G0W0 from r²SCAN run on InAlN2 in Pna21 finished: theoretical fundamental band gap from G₀W₀ = 3.11 eV; vs lab value: Al0.5In0.5N (alloy, wurtzite, P63mc): optical gap = 2.56 eV (film, sputtered on sapphire, degenerate n-type 10^20-10^21 cm-3, Burstein-Moss shifted)